DFT results

[r²SCAN+rVV10] tetragonal yttrium digermanate: formation energy = -2.90 eV/atom
[r2SCAN] Ca2LaYGa2O8 [No. 26]: formation energy = -3.00 eV/atom
[r2SCAN] Ti4NbSiSb2 [I4/mcm]: formation energy = -0.64 eV/atom
[r2SCAN] HfTe2 (hafnium(IV) telluride) [No. 186] (remark: doubtful: it includes the strain energy of another functional's geometry): formation energy = -0.99 eV/atom